Computed values

formula  symmetry  method  remark  result
Pt2GeSi  Cm, No. 8  MACE-MPA-0 (machine-learned potential)  -  unit cell volume (32 atoms) 511.1 Å³
Cs3LuBr6  R-3, No. 148  r²SCAN0  -  unit cell volume (hexagonal axes) 1319 Å³; number of atoms in the cell 30; volume per atom 43.98 Å³
rock-salt niobium monocarbide  Fm-3m, No. 225  optB86b-vdW  -  unit cell volume (8 atoms) 89.52 Å³; volume per atom 11.19 Å³
CdSiSbAs  I212121, No. 24  PBEsol  -  unit cell volume (16 atoms) 427.5 Å³
CaAu4As2  R-3m  r2SCAN  -  unit cell volume (hexagonal axes, 21 atoms) 422.0 Å³
chalcopyrite AuInTe2  -  r2SCAN  -  unit cell volume (Z = 4) 533.8 Å³
CoNiGe2  Pmm2, No. 25  PBEsol  -  unit cell volume (4 atoms) 50.40 Å³; volume per atom 12.60 Å³
CaScAl3O7  P21/c, No. 14  HSE06  -  unit cell volume (Z = 4) 598.6 Å³
LuF3 (lutetium trifluoride)  P-3m1, No. 164  PET-MAD-S 1.6 (machine-learned potential)  -  unit cell volume 54.91 Å³; number of formula units Z 1; volume per atom 13.73 Å³
C9H3I2NO2S  C2/c, No. 15  r²SCAN+D4  -  unit cell volume (144 atoms) 2173 Å³; volume per atom 15.09 Å³
Ru4Rh  I4/mmm  PET-OMat-S (machine-learned potential)  -  unit cell volume 138.7 Å³; number of atoms in the cell 10
Ni8Li3Cu  P-3m1  PBEsol  -  unit cell volume (Z = 1) 127.9 Å³
CaMo2Al20  Fd-3m, No. 227  r2SCAN  -  unit cell volume 3062 Å³; number of formula units Z 8
Cd2SSe  P4/mmm, No. 123  PET-OMAD-S (machine-learned potential)  -  unit cell volume 84.33 Å³; number of formula units Z 1
CdHg2Zn2S5  R3m  r2SCAN  -  unit cell volume (hexagonal axes, 30 atoms) 695.2 Å³; volume per atom 23.17 Å³
Zn4Al4Mo3O16  P63mc, No. 186  r2SCAN  -  unit cell volume 556.2 Å³; number of atoms in the cell 54
ZrTiO4 (zirconium titanate)  I-4m2, No. 119  HSE06  -  unit cell volume (12 atoms) 153.2 Å³; volume per atom 12.77 Å³
CaPtCuSi2  I-4m2, No. 119  optPBE-vdW  -  unit cell volume (Z = 2) 172.8 Å³; volume per atom 17.28 Å³
AuAgZn2  Fm-3m  PBE+D3(BJ)  -  unit cell volume (16 atoms) 245.5 Å³
Hf2ZrIrN  Cmcm, No. 63  r2SCAN  -  unit cell volume (20 atoms) 330.7 Å³
InGa2Al2P5  Imm2  r²SCAN+D3(BJ)-ATM  -  unit cell volume 423.5 Å³; number of formula units Z 2
YbVO3  P-1  r²SCAN+U  -  unit cell volume (Z = 4) 219.0 Å³
CdSnSe  P3m1  HSE06  -  unit cell volume 77.81 Å³; number of formula units Z 1
Cd2B  P-3m1, No. 164  SevenNet-0 (machine-learned potential)  doubtful: it relaxed to a cell whose proportions differ from the given one's by over 8%  unit cell volume 102.5 Å³; number of atoms in the cell 6